Calculated properties

Q: What does PBEsol give for the (11-21) surface of Mn$_{8}$Ti$_{3}$Zr [P3m1] (NM calculation)?
A: The surface energy σ is 3.21 J/m2.

Q: What does r²SCAN+rVV10 give for the (100) surface of SnAl$_{2}$ZnRu$_{4}$ [P4/mmm]?
A: The surface energy σ is 2.33 J/m2.

Task: estimate the PBEsol result for the (11-20) surface of diyttrium carbide (Y$_{2}$C) [P-3m1] (5.3 Å slab).
Answer: surface energy σ 1.37 J/m2

Task: estimate the r2SCAN result for the (001) surface of Zn$_{3}$Sc$_{2}$ [Cmcm] (Zn3Sc2-terminated, with Zn3Sc2 beneath).
Answer: surface energy σ 1.57 J/m2

Q: What does r2SCAN give for the (10-10) surface of Fe$_{3}$Zr [P6$_{3}$/mmc]?
A: The surface energy σ is 2.27 J/m2.

Task: estimate the r2SCAN result for the (10-14) surface of Zn3Ge5Re4O6N10 [R3m] (remark: may be polar).
Answer: surface energy σ 1.52 J/m2

Task: estimate the r2SCAN result for the (010) surface of Mo$_{3}$Nb$_{2}$Ti [Amm2] (11.4 Å slab).
Answer: surface energy σ 2.54 J/m2

Q: What does r²SCAN+U+rVV10 give for the (010) surface of In2CrTiF8 [P-1] (ending in half a plane of In over 2 F)?
A: The surface energy σ is 0.30 J/m2.